Computed values

Sr2In2O5 [P4/mmm] / r2SCAN / effective mass of electrons 0.22 m0
C19H13BrO3S [P-1], missing hydrogen atom (VH), site 2i at 0.44 0.95 0.29 / HSE06 / ε(1+/0) − E_v 0.45 eV / E_c − ε(1+/0) 3.07 eV / ε(0/1-) − E_v 2.38 eV / E_c − ε(0/1-) 1.14 eV
Sc4In3Si [Pmm2] / r2SCAN / V/N 22.7 Å³ per atom
BaAuSe3 [P2_1/m] / r2SCAN + spin-orbit coupling (remark: The undoped crystal's own electrons and holes change the coefficient by 10 μV/K or more up to 10²¹ per cm³ at 300 K, up to 10²¹ at 600 K and up to 10²¹ at 900 K, and the second set's often at heavier doping and lower temperature too. Those values, of which some even have their sign reversed, hang on the overlap, and on giving electrons and holes the same relaxation time. r2SCAN can close a real gap. HSE06 gives these bands no gap) / intrinsic Seebeck coefficient along the direction of highest electrical conductivity at 300 K 0 μV K⁻¹ / intrinsic Seebeck coefficient along the direction of highest electrical conductivity at 600 K 1 μV K⁻¹ / intrinsic Seebeck coefficient along the direction of highest electrical conductivity at 900 K 1 μV K⁻¹ / Seebeck coefficient α without doping (second most conductive axis, T = 300 K) 16 μV K⁻¹ / Seebeck coefficient α without doping (second most conductive axis, T = 600 K) 33 μV K⁻¹ / Seebeck coefficient α without doping (second most conductive axis, T = 900 K) 51 μV K⁻¹
BiPdO3 [P2_1/m] / r2SCAN / average QTAIM atomic volume of Bi 17.1 Å^3 / average QTAIM atomic volume of Pd 13.1 Å^3 / average QTAIM atomic volume of O 11.5 Å^3
SrSn2 [P-3m1] / r2SCAN / Im ε_inter at ħω = 0.5 eV 10 / Im ε_inter at ħω = 0.75 eV 9.4 / Im ε_inter at ħω = 1 eV 10 / Im ε_inter at ħω = 1.25 eV 10 / Im ε_inter at ħω = 1.5 eV 10 / Im ε_inter at ħω = 2 eV 20
C2H9Ag2N2S3Sb [Pc] / r2SCAN + spin-orbit coupling / bandgap (r2SCAN, SOC included) 2.44 eV
bixbyite indium(III) oxide [Ia-3], germanium–titanium defect pair (GeIn–TiIn) / HSE06 / binding energy (positive means attraction) for Fermi level at the host's own trapped hole's level -0.33 eV / binding energy (positive means attraction) for Fermi energy at mid-gap -0.33 eV / binding energy (positive means attraction) for Fermi energy at the conduction band edge -0.33 eV / binding energy (positive means attraction) for neutral pair from neutral constituents -0.33 eV